Simulation summary

disodium selenate (Na$_2$SeO$_4$) [Fddd], p-type transport by r2SCAN with spin–orbit coupling (remark: The holes are so heavy that they may hop rather than move in bands, which the calculation assumes) → absolute Seebeck coefficient S(T = 900 K) at doping level N = 1e+18 cm⁻³ 849 μV K⁻¹, absolute Seebeck coefficient S(T = 900 K) at doping level N = 1e+19 cm⁻³ 651 μV K⁻¹, absolute Seebeck coefficient S(T = 900 K) at doping level N = 1e+20 cm⁻³ 452 μV K⁻¹, absolute Seebeck coefficient S(T = 900 K) at doping level N = 1e+21 cm⁻³ 253 μV K⁻¹
C16H13BrN2O3 [Cc] by r2SCAN+rVV10 shifted to the HSE06 gap → direct absorption onset at α = 1 μm⁻¹ 3.34 eV, theoretical offset of the absorption onset above the band gap 0.14 eV, direct absorption onset at α = 10 μm⁻¹ 3.34 eV, linear absorption coefficient (direct transitions, 589 nm) 0.00 per μm, limiting efficiency of a 0.5-micrometre-thick solar cell based on the direct absorption spectrum 2.0 %
filled beta-Mn-type Mo$_3$NPd$_2$ by r2SCAN meta-GGA → mean Bader atomic volume of molybdenum 13.2 Å3, mean Bader atomic volume of palladium 15.5 Å3, mean Bader atomic volume of nitrogen 8.8 Å3
AlNaO$_5$SrTi [C2] by HSE06 hybrid DFT → theoretical E$_g$^dir 4.18 eV
Ag$_5$CrP [P4/mmm], constrained to the CrPd$_5$P lattice by PBEsol+DMFT → highest long-lived on-site d-electron moment in the paramagnetic (PM) phase 4.454 μ_B, instantaneous d-shell moment (maximum over sites) 4.516 μ_B
CeCrF$_5$ [C2/c] by r2SCAN+U → ⟨q$_{Bader}$⟩(Ce) 2.36 e, ⟨q$_{Bader}$⟩(Cr) 1.62 e, ⟨q$_{Bader}$⟩(F) -0.80 e
AlMn$_2$N$_3$ [P$\bar{3}$m1] by r2SCAN+rVV10 → formation enthalpy -0.88 eV atom⁻¹
Ca2Ti2O5Br2 [I4/mmm] by r2SCAN+rVV10 → formation enthalpy -3.13 eV atom⁻¹
BiHgOS [C2] by r2SCAN meta-GGA → energy offset between the first and second valence bands 0.01 eV
N$_2$V$_3$ [Pmn2$_1$] by r2SCAN meta-GGA → maximum on-site magnetic moment 0.55 μ_B, saturation magnetization 0.00 T, magnitude of the spin polarization at the Fermi level 0.00 %
AlCu$_3$Ga$_2$O$_6$ [C2/m] by MACE-MPA-0 (machine-learned potential) → lowest optical phonon frequency at Γ (imaginary shown as negative) 85.28 cm^-1
TiVSnC [P-3m1], 119Sn Mössbauer spectrum by r2SCAN meta-GGA → tin isomer shift referenced to SnO$_2$ or CaSnO$_3$ 2.01 mm/s, electric quadrupole splitting at the tin nucleus 2.31 mm/s, EFG tensor eigenvalue V$_{zz}$ for Sn -27.9 ×10²¹ V/m², asymmetry parameter of the electric field gradient at Sn 0.00